Boltzmann equation in r2SCAN+U run on BiMn2O6 in P-31m (remark: without scattering by spins) finished: lattice thermal conductivity anisotropy κ_max/κ_min at 300 K (r2SCAN+U, BTE) = 1.64, lattice thermal conductivity along the least conductive direction at 300 K (BTE, r2SCAN+U) = 5.65 W m-1 K-1, average lattice thermal conductivity at 300 K (r2SCAN+U) = 8.07 W m-1 K-1
Boltzmann equation in r2SCAN+U run on SrCuZnF7 in P2_1/c (remark: without scattering by spins) finished: lattice thermal conductivity anisotropy κ_max/κ_min at 300 K (r2SCAN+U, BTE) = 1.27, lattice thermal conductivity along the least conductive direction at 300 K (BTE, r2SCAN+U) = 1.16 W m-1 K-1, average lattice thermal conductivity at 300 K (r2SCAN+U) = 1.31 W m-1 K-1
Boltzmann equation in r2SCAN+U run on NiSO4 in Cmcm (remark: without scattering by spins) finished: lattice thermal conductivity anisotropy κ_max/κ_min at 300 K (r2SCAN+U, BTE) = 1.40, lattice thermal conductivity along the least conductive direction at 300 K (BTE, r2SCAN+U) = 9.43 W m-1 K-1, average lattice thermal conductivity at 300 K from the Boltzmann transport equation with r2SCAN+U = 10.71 W m-1 K-1
Boltzmann equation in r2SCAN+U run on NiSn(BO3)2 in R-3 (remark: without scattering by spins) finished: lattice thermal conductivity anisotropy κ_max/κ_min at 300 K (r2SCAN+U, BTE) = 1.25, lattice thermal conductivity along the least conductive direction at 300 K (BTE, r2SCAN+U) = 14.62 W m-1 K-1, average lattice thermal conductivity at 300 K from the Boltzmann transport equation with r2SCAN+U = 17.10 W m-1 K-1, average κ_lat (r2SCAN+U, 300 K, grain size 50 nm) = 7.5 W m-1 K-1